Simulation summary

Compound & Space group & Functional & Result \\
\hline
Ruddlesden–Popper Sr3V2O7 & I4/mmm & r2SCAN meta-GGA & cell volume V 298.7 Å³; number of atoms in the cell 24 \\
Ti2Ir & I4/mcm & GAM & cell volume V (12 atoms) 200.8 Å³ \\
SrCu4As2 & R-3m & HSE06 hybrid DFT & unit cell volume (hexagonal axes) 361.4 Å³; number of atoms in the cell 21 \\
Fr6O2IBr & P-6m2 & r2SCAN meta-GGA & conventional cell volume 422.5 Å³; number of formula units Z 1 \\
PtS2 (platinum(IV) sulfide) & P6_3mc & PBE+D3(BJ) & volume of the unit cell (6 atoms) 111.1 Å³ \\
LiO (lithium peroxide) & P4_2/mnm & MACE-MPA-0 (machine-learned potential) & unit cell volume 81.25 Å³; number of atoms in the cell 8 \\
Cs4PuF7 & C2/m & r²SCAN+U & cell volume V (Z = 2) 643.4 Å³ \\
Si39C41 & P-42m & r2SCAN meta-GGA & unit cell volume 816.8 Å³; number of formula units Z 1 \\
Lu6O6SeS2 & P-31m & MACE-MPA-0 (machine-learned potential) & unit cell volume 234.1 Å³; number of atoms in the cell 15 \\
Rb2SF6 & P-3m1 & r2SCAN meta-GGA & cell volume V (9 atoms) 143.4 Å³ \\
SmTcPO & P4/nmm & r2SCAN meta-GGA & unit cell volume 132.5 Å³; number of formula units Z 2 \\
YP & Cmcm & DFT-LDA & unit cell volume (8 atoms) 165.1 Å³ \\
K2NiCl5 & I4mm & SevenNet-l3i5+D3(BJ) (machine-learned potential) & volume of the conventional unit cell 428.7 Å³; number of atoms in the cell 16 \\
Re2N & P63/mmc & DFT (PBEsol) & cell volume 68.02 Å³; number of atoms in the cell 6 \\
LuPt5 & P6/mmm & PET-OMat-S (machine-learned potential) & volume of the conventional unit cell (6 atoms) 109.0 Å³ \\
FeSnF6 & P-1 & r²SCAN+U & conventional cell volume (8 atoms) 109.9 Å³ \\